Sc2Mg2Ag [I4/mmm, #139] by r²SCAN => r2SCAN London penetration depth λL in the clean limit, including any SOC correction 57 nm, coherence length ξ of the defect-free superconductor from r2SCAN, with any correction for spin-orbit interaction 3912 nm, λ⟨ω²⟩ (r2SCAN, with any SOC correction) 90 meV², α²F-weighted log-average phonon energy from r2SCAN, including any correction for SOC 9.2 meV
Y3NiAl3Ge2 [P-62m, #189] by r²SCAN => r2SCAN London penetration depth λL in the clean limit, including any SOC correction 73 nm, coherence length ξ of the defect-free superconductor from r2SCAN, with any correction for spin-orbit interaction 1049 nm, λ⟨ω²⟩ (r2SCAN, with any SOC correction) 216 meV², α²F-weighted log-average phonon energy from r2SCAN, including any correction for SOC 20.3 meV